DFT results

crystal  space group  theory  result
RbBSe3  P2_1/c, monoclinic  r²SCAN  cell volume 553.8 Å³; number of atoms in the cell 20; volume per atom 27.69 Å³
BiIn2SbTe6  Cm, monoclinic  BEEF-vdW  cell volume (Z = 2) 702.0 Å³; volume per atom 35.10 Å³